Calculated properties

Hf3 Sc1 Ti2 in P-62m | DFT (r2SCAN) | volume 20.9 Å³ per atom
ScAsS in P4/nmm | G0W0@HSE06 with spin-orbit coupling | margin of the class by G0W0 1.11 eV